Simulation summary

AuSe (C2/m) by r2SCAN+D4 → cell volume (8 atoms) 191.8 Å³
Cu$_4$Ni$_3$Co (Fmm2) by r2SCAN → cell volume (32 atoms) 355.0 Å³
AlGaP$_2$ (P2$_1$/m) by LDA → cell volume 160.5 Å³, number of atoms in the cell 8
Ag12Ga6Al (R-3) by r2SCAN → cell volume (hexagonal axes, Z = 3) 962.7 Å³
HgPNI$_2$ (Amm2) by rev-vdW-DF2 → cell volume 314.7 Å³, number of formula units Z 2
In$_2$ZnF$_6$ (Pnma) by HSEsol → cell volume (36 atoms) 600.8 Å³
HgCd5S3Se3 (P3m1) by SCAN+rVV10 → cell volume 320.7 Å³, number of formula units Z 1, volume per atom 26.72 Å³
CuZr$_2$Hf (P4/mmm) by LDA → cell volume (4 atoms) 74.84 Å³
Mg$_3$SrSiN$_4$ (P4$_2$/m) by r2SCANh → cell volume (36 atoms) 445.7 Å³
Ru$_2$Am$_2$O$_7$ (Fd$\bar{3}$m) by r2SCAN → cell volume 1091 Å³, number of formula units Z 8
ScSF (P4/nmm) by B3PW91 → cell volume 82.72 Å³, number of formula units Z 2
TaNb (Cmmm) by CHGNet 0.3.0 (machine-learned potential) → cell volume (4 atoms) 73.72 Å³, volume per atom 18.43 Å³
ZnZrSi (P$\bar{6}$2m) by r2SCAN → cell volume 148.5 Å³, number of formula units Z 3
C15 Mg$_2$Th by r2SCAN → cell volume 626.6 Å³, number of formula units Z 8, volume per atom 26.11 Å³
Zn$_8$Pt$_2$Mn (Immm) by PBEsol (remark: not the ground state) → cell volume 310.1 Å³, number of formula units Z 2, volume per atom 14.10 Å³
Ba2SrPbMn3O10 (Cmc21) by r2SCAN → cell volume (Z = 4) 913.2 Å³